Computed values

formula, symmetry, method, unit cell volume (10 atoms) [Å³]
BaCu2As2, "P4/nmm, No. 129", HSE06, 200.0